Computed values

orthorhombic Mn2B by r2SCAN => N(EF) 0.22 per eV per atom
Ba2Ge (Pnma, No. 62), substitutional Ga on the Ge site by r2SCAN with HSE06 band edges => number of unpaired electrons (q = 0) 1, number of unpaired electrons (q = -1) 0.00
Ti6IrPd (Pm-3, No. 200) by r2SCAN => volume dependence of the magnetic moment, ∂ln m/∂ln V 1.57, modulus of hydrostatic compression 159 GPa
3C-SiC, substitutional Al on the Si site complexed with antisite C on the Si sublattice by HSE06 (remark: Al_Si(0) may not be converged) => binding energy (positive if bound) for Al_Si^× + C_Si^× + h⁺ -> (Al_Si-C_Si)^• 0.25 eV, binding energy (positive if bound) for Al_Si^× + C_Si^× -> (Al_Si-C_Si)^× 0.22 eV
Ca2CrN3 (C2/c) by r2SCAN => elastic stiffness constant C44 52.1 GPa, elastic stiffness constant C55 57.8 GPa, elastic stiffness constant C66 31.0 GPa, elastic stiffness constant C15 -12.4 GPa, elastic stiffness constant C25 -18.5 GPa, elastic stiffness constant C35 -7.1 GPa
Be2Hg3Se2Te3 (R3m, No. 160) by SCAN (remark: doubtful: it includes the strain energy of another functional's geometry) => E_form -0.21 eV atom⁻¹
Mn2Co5SiB2 (P4/mbm, No. 127) by r2SCAN => average Bader charge of Mn 0.82 e, average Bader charge of Co -0.24 e, average Bader charge of Si 0.38 e, average Bader charge of B -0.41 e
rhabdophane-type CePO4, temp. 300 K by r2SCAN+U => 100 × F_cubic/F_harmonic at classical thermal displacements 13, percentage share of four-phonon interactions in the scattering of heat-conducting phonons 9, percentage of lattice thermal conductivity from wave-like tunnelling 6